DFT results

1. baddeleyite-type HfO2, N_O–S_O: HSE06 (remark: a level of N_O–S_O may be missing) magnetic moment (q = +1) 0 Bohr magnetons, magnetic moment (q = -1) 0 Bohr magnetons
2. 4H-SiC (space group P63mc), Ga on Si's site next to interstitial C: HSE06 magnetic moment (q = +1) 0 Bohr magnetons, magnetic moment (q = 0) 1 Bohr magnetons, magnetic moment (q = -1) 0 Bohr magnetons
3. GaAs, Ga_As–Li_i: HSE06 (remark: another spin is within 0.1 eV) magnetic moment (q = +1) 0 Bohr magnetons
4. monoclinic ZrO2 (space group P21/c), Ga_Zr–Sc_Zr: HSE06 (remark: the host may rearrange around Ga_Zr–Sc_Zr(0)) magnetic moment (q = 0) 0 Bohr magnetons